DFT results

Task: estimate the r²SCAN result for SrCuC (P21/c).
Answer: volume of the conventional unit cell (Z = 12) 721.4 Å³ and volume per atom 20.04 Å³

Task: estimate the SevenNet-0 (machine-learned potential) result for AgCu4Al3 (P3m1).
Answer: volume of the conventional unit cell 113.7 Å³ and number of formula units Z 1